Calculated properties

BaSrTa2O6 in P4/mmm; r²SCAN; cell volume 134.5 Å³; number of atoms in the cell 10
Li5PuO5 in C2/m; r2SCAN+U; cell volume 240.5 Å³; number of atoms in the cell 22
In5GaAs3PSb2 in P1; r²SCAN; cell volume 348.6 Å³; number of atoms in the cell 12
Ba2Ge2AsP3 in C2; PET-OMat-S (machine-learned potential); cell volume (16 atoms) 434.9 Å³; volume per atom 27.18 Å³
NiAgIn4 in P4/mmm; GGA-PBEsol; cell volume 126.9 Å³; number of formula units Z 1
BaVNiP2 in I-4m2; SevenNet-0 (machine-learned potential); cell volume (Z = 2) 193.0 Å³
cesium hexachloroiridate (Cs2IrCl6) in Fm-3m; PET-OMat-S (machine-learned potential); cell volume (36 atoms) 1169 Å³; volume per atom 32.47 Å³
Pt2Al3 in P-3m1; PET-OMATPES (a learned potential that was trained on r2SCAN), at its own relaxed structure and not DFT's; cell volume (5 atoms) 79.60 Å³; volume per atom 15.92 Å³
HgSb2 in I4122; r²SCAN; cell volume 390.8 Å³; number of atoms in the cell 12
LiFeS2O8 in C2/m; GGA-PBEsol; cell volume 272.7 Å³; number of atoms in the cell 24
SrAgAs in P63/mmc; r²SCAN; cell volume (6 atoms) 149.5 Å³
ScHfTe3 in P3m1; r²SCAN; cell volume 151.6 Å³; number of formula units Z 1
Ta5CoSi2 in I4/mcm; r²SCAN; cell volume (Z = 4) 505.9 Å³
Mg3ZnSe4 in P-43m; MACE-MPA-0 (machine-learned potential); cell volume 210.4 Å³; number of formula units Z 1
In2Ti2O7 in Fd-3m; GGA-PBEsol; cell volume 979.4 Å³; number of formula units Z 8; volume per atom 11.13 Å³
BaLaFeSbO6 in Cm; SevenNet-0 (machine-learned potential); cell volume (Z = 2) 278.7 Å³
Ba3Sn2O7 in I4/mmm; GGA-PBEsol; cell volume 367.1 Å³; number of formula units Z 2
Zr2Ag2InSn3 in Fmmm; GGA-PBEsol; cell volume 658.6 Å³; number of atoms in the cell 32
CsRbZn2P2 in P-3m1; HSE; cell volume (6 atoms) 165.9 Å³
Sr3Mg2Ag2Sb4 in P-3m1; r²SCAN; cell volume 324.6 Å³; number of formula units Z 1
Zn2SnHfO6 in R3; SevenNet-l3i5 (machine-learned potential); cell volume (hexagonal axes) 354.6 Å³; number of atoms in the cell 30
RbLi2YCl6 in R-3; r2SCAN+rVV10; cell volume (hexagonal axes, Z = 3) 854.8 Å³
Nb2BAs in P63/mmc; DFT-LDA; cell volume 114.5 Å³; number of formula units Z 2; volume per atom 14.32 Å³
Hf3GeO8 in Pmmm; SevenNet-0 (machine-learned potential); cell volume 144.3 Å³; number of atoms in the cell 12
In5GaP3Sb3 in P3m1; MACE-MPA-0 (machine-learned potential); cell volume (Z = 1) 362.2 Å³
YScGa6N8 in C2/m; r²SCAN; cell volume (32 atoms) 336.2 Å³
In3PAs2 in P3m1; GFN1-xTB (tight binding); cell volume 165.1 Å³; number of formula units Z 1; volume per atom 27.51 Å³
In2Al3As5 in I-4m2; GGA-PBEsol; cell volume 496.2 Å³; number of formula units Z 2; volume per atom 24.81 Å³
ScCo2Pb in Fm-3m; HSE (remark: doubtful); cell volume 274.2 Å³; number of atoms in the cell 16
Mg3CuN in Pm-3m; PET-OMat-S (machine-learned potential); cell volume (Z = 1) 75.99 Å³
HgHCO2 in C2/m; HSE06+D3; cell volume 306.4 Å³; number of formula units Z 4
WCo3 in R-3m; GGA-PBEsol; cell volume (hexagonal axes, 36 atoms) 401.0 Å³